DFT results

According to TM, PdIn [P63/mmc] has a unit cell volume (Z = 2) of 79.69 Å³.
At the DFT-PBEsol level, Ti2Ta5In [P4/mmm] shows a unit cell volume of 141.7 Å³ and a number of formula units Z of 1.
At the DFT-r2SCAN level, strontium metatantalate (SrTa2O6) [Pbam] shows a unit cell volume (Z = 2) of 240.3 Å³ and a volume per atom of 13.35 Å³.
At the GFN1-xTB (tight binding) level, body-centered cubic tungsten shows a unit cell volume of 34.18 Å³ and a number of atoms in the cell of 2.
At the DFT-PBEsol level, Ni9InSb2 [P-3m1] shows a unit cell volume (Z = 1) of 148.9 Å³ and a volume per atom of 12.41 Å³.
According to PET-OMat-S (machine-learned potential), In3BN3P [P3m1] has a unit cell volume (Z = 1) of 121.6 Å³.
According to DFT-PBEsol, lead monoxide (PbO) [Imm2] has a unit cell volume (12 atoms) of 230.2 Å³.
At the MS-B86bl level, AgZr6Sn [P-6m2] shows a unit cell volume of 174.3 Å³ and a number of atoms in the cell of 8.
At the SevenNet-0 (machine-learned potential) level, GeSi2O6 [C222] shows a unit cell volume of 268.1 Å³ and a number of atoms in the cell of 18.
At the DFT-HSE06 level, B3 beryllium telluride shows a unit cell volume (Z = 4) of 178.4 Å³ and a volume per atom of 22.30 Å³.
At the MS2 level, HfTiCN [P4/mmm] shows a unit cell volume of 43.44 Å³, a number of atoms in the cell of 4 and a volume per atom of 10.86 Å³.
At the DFT-r2SCAN level, Ti9Pb2C6 [P-31m] shows a unit cell volume of 239.4 Å³ and a number of formula units Z of 1.
According to DFT-r2SCAN, Cs5Np2F12 [C2/m] has a unit cell volume of 834.9 Å³, a number of atoms in the cell of 38 and a volume per atom of 21.97 Å³.
According to DFT-HSE06, Mg2PbGeBi4 [I-4] has a unit cell volume of 586.3 Å³ and a number of formula units Z of 2.
At the DFT-PBE level, Ga4PN3 [P-43m] shows a unit cell volume (8 atoms) of 110.5 Å³.
According to DFT-r2SCAN, Y3GeTeSe [C2] has a unit cell volume of 317.3 Å³, a number of formula units Z of 2 and a volume per atom of 26.44 Å³.
At the DFT (LDA) level, CuZr2Sb3 [P-4m2] shows a unit cell volume (Z = 1) of 127.0 Å³ and a volume per atom of 21.17 Å³.
According to DFT-r2SCAN, BaIn [Cmcm] (remark: doubtful: it relaxed to a cell whose proportions differ from the given one's by over 8%) has a unit cell volume (8 atoms) of 328.9 Å³.
At the DFT-PBEsol level, HfTiPd [P4/mmm] shows a unit cell volume (Z = 2) of 103.2 Å³ and a volume per atom of 17.20 Å³.
At the DFT-HSE06 level, Pb2HfTiO6 [Imm2] shows a unit cell volume (20 atoms) of 282.6 Å³.
According to PET-OMat-S (machine-learned potential), NbCrSi [P-62m] has a unit cell volume of 127.7 Å³ and a number of atoms in the cell of 9.
According to HSE06+D3(BJ), WNbS3Te [P3m1] has a unit cell volume (Z = 1) of 112.8 Å³.
According to r2SCAN+rVV10, Pb2Bi2SiO4(PO4)2 [I212121] has a unit cell volume of 1105 Å³ and a number of atoms in the cell of 76.
At the PBE+D3(BJ) level, ZrMoSe2Te2 [P3m1] shows a unit cell volume of 143.8 Å³, a number of atoms in the cell of 6 and a volume per atom of 23.96 Å³.